Calculated properties

Q: What does r2SCAN with HSE06 band edges give for a film of Fe$_3$Tc on ZrO$_2$ (remark: a learned potential made the glass; doubtful)?
A: The barrier height Φ$_{Bp}$ is 3.55 eV.

Q: What does r²SCAN give for tetragonal Y$_5$CuAu$_4$ (#123)?
A: The C$_{abs}$/V of a small sphere in water (400–700 nm) is 30 μm²/μm³ and the C$_{abs}$/V of a small sphere in water (700–1350 nm) is 6.1 μm²/μm³.

Q: What does PBEsol give for monoclinic Y$_2$ScCuAg$_2$O$_6$ (#5)?
A: The electron effective mass is 0.66 mₑ.

Task: estimate the r²SCAN result for La3Ce2PuN6 (C2/m).
Answer: magnetisation μ$_{0M}$ 0.33 T and Fermi-level spin polarization 58 %

Q: What does r²SCAN give for NiPt8Au2 (C2/m)?
A: The nearest-neighbour bond length d(Ni–Pt) is 2.67 Å, the minimum Pt–Pt interatomic distance is 2.70 Å and the nearest-neighbour bond length d(Pt–Au) is 2.78 Å.

Task: estimate the r2SCAN+rVV10 result for monoclinic Nb$_2$PtSe$_4$S$_2$ (#12).
Answer: nearest-neighbour bond length d(Pt–Se) 2.45 Å and nearest-neighbour bond length d(Nb–S) 2.50 Å

Q: What does r²SCAN give for tetragonal Y$_2$Ni$_3$AuGe$_4$ (#115)?
A: The density of electronic states at ε$_F$ is 0.42 per eV per atom.

Task: estimate the HSE06 + spin-orbit coupling result for holes in Ag2GeO3 (Cmc21).
Answer: maximum PF/τ at 300 K with a Seebeck coefficient of at least 100 μV/K in magnitude 8.4 ×10¹⁰ W/(m K² s)

Task: estimate the HSE06 result for tetragonal Ca$_2$Ti$_2$O$_5$Br$_2$ (#139).
Answer: theoretical minimum direct energy gap 3.75 eV and theoretical E$_g$^SOC 3.70 eV

Task: estimate the HSE06 + spin-orbit coupling result for mobile holes (h⁺) in tetragonal MgHgZn$_2$S$_4$ (#121).
Answer: thermopower at 600 K for a doping level of 1e+18 cm⁻³ 696 μV/K, thermopower at 600 K for a doping level of 1e+19 cm⁻³ 498 μV/K, thermopower at 600 K for a doping level of 1e+20 cm⁻³ 305 μV/K and thermopower at 600 K for a doping level of 1e+21 cm⁻³ 140 μV/K

Q: What does PET-OMat-S (machine-learned potential) give for orthorhombic Sn$_4$S$_3$Te (#65) (under 6 GPa)?
A: The V/N is 24 Å3/atom.

Task: estimate the r²SCAN result for an excess electron self-trapped as a small polaron in monoclinic AgAlGe$_2$O$_6$ (#15) (remark: no self-trapped carrier was found).
Answer: polaron binding energy 0.00 eV

Q: What does SevenNet-0 (machine-learned potential) give for monoclinic HgCd$_3$SSe$_3$ (#8)?
A: The V/N is 29 Å3/atom.

Task: estimate the r²SCAN result for orthorhombic Fe$_2$Pd$_6$Zn (#69).
Answer: Fe 3d PDOS per atom integrated over occupied states 6.4, occupied Fe 3d band centre relative to E$_F$ -4.05 eV, Pd 4d PDOS per atom integrated over occupied states 9.4, occupied Pd 4d band centre relative to E$_F$ -2.98 eV, Zn 3d PDOS per atom integrated over occupied states 10 and occupied Zn 3d band centre relative to E$_F$ -7.32 eV

Task: estimate the r²SCAN result for cubic MgRhIrIn (#216).
Answer: intraband plasma frequency 6.08 eV, r.m.s. Fermi speed 8.82 ×10⁵ m/s and bulk resistivity × electron mean free path 11.9 ×10⁻¹⁶ Ω m²

Q: What does HSE06 give for cubic Zr$_3$MnO (#221) (-3% axial strain along [110] at fixed cross-section) (remark: without LO-TO splitting)?
A: The highest phonon wavenumber at q = 0 (without LO–TO splitting) is 559 cm-1.